Q: What does HSE06 hybrid DFT give for the O(1s) photoemission peak of orthorhombic strontium orthosilicate?
A: The binding energy E_B (E_VBM = 0) is 526.85 eV.

Q: What does r²SCAN+SOC give for holes in Sn3GeO8 (Immm)?
A: The maximum PF/τ at room temperature is 4.8 ×10¹⁰ W/(m K² s), the maximum PF/τ at 600 K is 13 ×10¹⁰ W/(m K² s) and the maximum PF/τ at 900 K is 23 ×10¹⁰ W/(m K² s).

Task: estimate the r²SCAN shifted to the HSE06 gap result for BaCaH2P2O8 (P2_1/c, #14).
Answer: long-wavelength limit of the optical refractive index n_∞ 1.64, high-frequency dielectric constant 2.70, optical constant n at 589 nm 1.65, optical birefringence (λ → ∞) 0.020, refractive-index anisotropy at 589 nm 0.020 and ν_d 77

Q: What does r2SCAN meta-GGA give for intermetallic MnNi3 (Pmmn, #59)?
A: The magnetic moment per atom is 1.41 Bohr magnetons per atom.
In the lab, MnNi3 (Pm-3m) shows a saturation moment per atom of 1.015 μB (ordered, annealed 3 weeks at 470 C, extrapolated to infinite field and 0 K, specific magnetization).

Task: estimate the r²SCAN+U result for Ba3CuRu2O9 (C2/m).
Answer: calculated bandgap energy 0.59 eV

Task: estimate the r2SCAN meta-GGA result for Hf5Sn3Ge (hafnium tin germanide) (P6_3/mcm, #193).
Answer: heat of formation -0.58 eV per atom

Q: What does r²SCAN+rVV10 give for Bi2MnS4 (bismuth manganese sulfide) (Fd-3m, #227)?
A: The shear elastic modulus is 20.0 GPa, the elastic modulus (E) is 54.2 GPa, the negative ratio of transverse to axial strain is 0.36, the density is 5.64 g/cm^3, the B is 64.0 GPa and the universal anisotropic index is 0.15.

Task: estimate the r²SCAN+rVV10 result for Ir3La8Te4Se (R-3m, #166).
Answer: magnetic moment per atom 0.04 Bohr magnetons per atom

Q: What does HSE06+SOC give for n-type conduction in LaKGeS4 (P2_1, #4)?
A: The Seebeck coefficient (1e+18 cm⁻³ doping, 300 K) is -551 μV K⁻¹, the Seebeck coefficient (1e+19 cm⁻³ doping, 300 K) is -353 μV K⁻¹, the Seebeck coefficient (1e+20 cm⁻³ doping, 300 K) is -165 μV K⁻¹ and the Seebeck coefficient (1e+21 cm⁻³ doping, 300 K) is -46 μV K⁻¹.

Q: What does HSE06 hybrid DFT give for the vacancy-vacancy pair (VCa–VCa) in fluorite calcium fluoride (remark: the host may rearrange around v_Ca–v_Ca(-2))?
A: The μ_spin(q = -2) is 0 Bohr magnetons.

Task: estimate the r2SCAN meta-GGA result for intermetallic ZrCrCo4 (F-43m, #216).
Answer: L* 82, CIELAB a* -2, b* 3 and C* 3

Q: What does N12 give for Hf2Ni2BiSb (hafnium nickel bismuth antimonide) (C2/m, #12) (remark: doubtful: it includes the strain energy of another functional's geometry)?
A: The mixing enthalpy with respect to Pmma HfNiBi and Pmma HfNiSb is -2.485 meV per atom.

Task: estimate the r2SCAN meta-GGA result for intermetallic TiFe4Sn (F-43m, #216).
Answer: 5p-projected electron count per Sn site in the occupied bands 3.2 and occupied Sn 5p band center relative to the Fermi level -4.07 eV

Q: What does r²SCAN+U give for LaMnO4 (lanthanum manganese oxide) (P2_1/c, #14)?
A: The mean on-site interatomic force constant (IFC) for La is 154 N/m, the mean on-site interatomic force constant (IFC) for Mn is 678 N/m and the mean on-site interatomic force constant (IFC) for O is 219 N/m.

Task: estimate the r²SCAN+U result for SrBi3Fe3TiO12 (R3).
Answer: magnetic moment per atom 0.00 Bohr magnetons per atom

Q: What does r²SCAN+rVV10 give for MnBr2F8 (P-1)?
A: The Mn atomic magnetic moment μ(Mn) is 3.11 Bohr magnetons and the Br atomic magnetic moment μ(Br) is 0.09 Bohr magnetons.